Bi3Te3Y4 [#99]; r²SCAN+rVV10; computed band-gap energy 0.0 eV
TiMoN2 [Pmmn]; HSE; computed band-gap energy 0.0 eV